According to r2SCAN+U and HSE06, InGaVF6 (P312) has a high-frequency dielectric constant ε∞ of 2.46, an ionic dielectric constant ε_ion of 8.40, a refractive index of 1.57, a double refraction of 0.002, a reflectivity below the band gap of 0.049 and an electronic polarizability αe of 11.5 Å³ per formula unit. According to HSE06 hybrid DFT, trigonal Al2CS (P-3m1, No. 164) has an atomic volume of 16.6 A^3/atom.